VInO2S2 in Cmmm
functional: PET-MAD-S 1.6 (machine-learned potential)
volume of the unit cell: 182.3 Å³
number of formula units Z: 2

SiCo3Ge2 in P6/mmm
functional: PET-OMat-S (machine-learned potential)
volume of the unit cell: 81.08 Å³
number of formula units Z: 1

Mg2YbSb2 in P-3m1
functional: r2SCAN meta-GGA
volume of the unit cell (5 atoms): 139.4 Å³
volume per atom: 27.88 Å³

HfSn2TiO8 in P-1
functional: LDA+U
volume of the unit cell: 140.3 Å³
number of formula units Z: 1